Computed values

According to PBEsol, BaVNiAsP [C222<sub>1</sub>, #20] has a conventional cell volume of 389.9 Å³ and a number of formula units Z of 4.
According to r2SCAN, MgTiPt2 [P4/mmm] has a conventional cell volume (Z = 1) of 61.84 Å³.
According to MACE-MPA-0 (machine-learned potential), Sc<sub>4</sub>SbTe<sub>3</sub> [Cmmm, #65] has a conventional cell volume of 412.3 Å³, a number of formula units Z of 2 and a volume per atom of 25.77 Å³.
According to PBEsol, Mo2PdSi3 [Amm2] has a conventional cell volume of 166.4 Å³, a number of formula units Z of 2 and a volume per atom of 13.87 Å³.
At the PET-OMat-S (machine-learned potential) level, Ca<sub>2</sub>PdPtGa<sub>4</sub>Sn<sub>2</sub> [Amm2, #38] shows a conventional cell volume (Z = 2) of 438.9 Å³.
At the GAM level, Ir<sub>4</sub>PtCu [Amm2, #38] shows a conventional cell volume (12 atoms) of 172.0 Å³.
At the r2SCAN level, NaBC<sub>2</sub>O<sub>6</sub> [I-42d, #122] shows a conventional cell volume (40 atoms) of 459.6 Å³.
At the r2SCAN level, KRhPu2S4 [Cmcm] shows a conventional cell volume (Z = 4) of 751.4 Å³.
At the r²SCAN+D3(BJ) level, ZrS<sub>3</sub> [P2<sub>1</sub>/m, #11] shows a conventional cell volume (8 atoms) of 166.5 Å³.
At the r2SCAN level, Cs<sub>2</sub>NiO<sub>2</sub> [I4/mmm, #139] shows a conventional cell volume (10 atoms) of 262.7 Å³ and a volume per atom of 26.27 Å³.
At the r2SCAN level, LiNdSe<sub>2</sub> [R-3m, #166] shows a conventional cell volume (hexagonal axes, Z = 3) of 297.0 Å³ and a volume per atom of 24.75 Å³.
According to r2SCAN, Mn<sub>4</sub>CuZnAl<sub>2</sub> [P4/mmm, #123] has a conventional cell volume (Z = 1) of 112.0 Å³.
According to r²SCAN+rVV10, Cs<sub>2</sub>Tl<sub>2</sub>CaCl<sub>6</sub> [C2/m, #12] has a conventional cell volume (Z = 2) of 771.3 Å³ and a volume per atom of 35.06 Å³.
According to r2SCAN, NaRuAsO6 [C2] has a conventional cell volume of 221.2 Å³ and a number of atoms in the cell of 18.
At the r2SCAN level, Cs<sub>2</sub>XeF<sub>6</sub> [Cmce, #64] shows a conventional cell volume (36 atoms) of 840.2 Å³ and a volume per atom of 23.34 Å³.
At the rSCAN level, Sr<sub>3</sub>Mg<sub>2</sub>Ag<sub>2</sub>Bi<sub>4</sub> [P-3m1, #164] shows a conventional cell volume of 345.2 Å³ and a number of atoms in the cell of 11.
At the r²SCAN+D3(BJ) level, Te [Pm-3m, #221] shows a conventional cell volume (1 atom) of 31.64 Å³.
According to PBE, Y<sub>2</sub>Cu<sub>5</sub>Be<sub>12</sub> [R3m, #160] has a conventional cell volume (hexagonal axes, 57 atoms) of 639.5 Å³.
According to LDA, tetragonal NbVPt2 [P4/mmm] has a conventional cell volume (4 atoms) of 58.36 Å³.
At the LDA level, BiSbSSe<sub>2</sub> [Pm, #6] shows a conventional cell volume (Z = 2) of 254.6 Å³.
At the SevenNet-0 (machine-learned potential) level, YWO4 [C2/c] shows a conventional cell volume (Z = 4) of 306.6 Å³.
According to PET-OMAD-S (machine-learned potential), In6ZnGeN8 [P-42m] has a conventional cell volume of 231.2 Å³ and a number of atoms in the cell of 16.
At the PET-OMat-S (machine-learned potential) level, Ba2CrMnO6 [P-3m1] shows a conventional cell volume of 144.4 Å³ and a number of atoms in the cell of 10.
According to MACE-MPA-0 (machine-learned potential), YLuBiO<sub>2</sub> [I4mm, #107] has a conventional cell volume of 198.2 Å³ and a number of atoms in the cell of 10.